DFT results

AuPt2Ca6 [Immm, orthorhombic] was studied in r2SCAN, where its T_vis of a 10 nm film equals 38 %, its hyperbolic bandwidth equals 0.00 eV and its mean ε2 over 800–2500 nm (interband only, no Drude term) equals 24.

TaZr3N4 [R-3m, rhombohedral] was studied in r2SCAN, where its T_vis of a 10 nm film equals 51 %, its hyperbolic bandwidth equals 0.00 eV and its mean ε2 over 800–2500 nm (interband only, no Drude term) equals 27.